First-principles data

When the Au2Cu3Y (0001) surface (R3m) is calculated with r2SCAN meta-GGA, the surface energy is 1.31 J/m².
We ran r2SCAN meta-GGA on the Al5La3O12 garnet (100) surface and found that its surface energy is 1.39 J/m².
When the InSbZr6 (111) surface (Pm-3) is calculated with r2SCAN meta-GGA, the surface energy is 1.54 J/m².
We ran r2SCAN meta-GGA on the (001) surface of La2Ti2O7 (P21) (ending in O over O, La, O, O and La) and found that its surface energy is 0.68 J/m².
When the LaNiSc2 (110) surface (P4/mmm) (film thickness 9.2 Å) is calculated with GGA-PBEsol, the surface energy is 1.06 J/m².
When the Cl6Cs4Mn (201) surface (P4/mnc) is calculated with r2SCAN+U+rVV10 (remark: perhaps lowered by a distortion), the surface energy is 0.26 J/m².
When the Ag2CaSe2 (11-20) surface (P-3m1) (film thickness 8.6 Å) is calculated with PET-OMat-S (machine-learned potential), the surface energy is 0.42 J/m².
We ran r2SCAN+SOC on the Cd3MgSTe3 (11-20) surface (R3m) (film thickness 8.9 Å) (remark: doubtful: it includes the strain energy of another functional's geometry) and found that its surface energy is 0.27 J/m².